Calculated properties

formula, space group, case, theory, remark, transition level above valence band (0/-1) [eV], transition level below conduction band (0/-1) [eV]
Zr3O3N2, "Cmcm, No. 63", "point defect Al_Zr, Wyckoff site 4c, atomic coordinates 0, 0.19, 0.25", r2SCAN with HSE06 band edges, further charges may be stable, 0.66, 3.42